Computed values

We ran r2SCAN with HSE06 band edges on a Na_K center in orthorhombic KNaS [Pnma] (optimal growth conditions for forming the defect) and found that its E_form (E_F at midgap) is 0.20 eV.